## Li5Al3Si2P2 (I-4m2)
r2SCAN meta-GGA results
effective mass of electrons: 0.31 m_0